{"formula": "FeNb4Si3", "sg": "I4/mcm, No. 140", "xc": "r2SCAN", "mean atomic volume [Å³ per atom]": 15.1}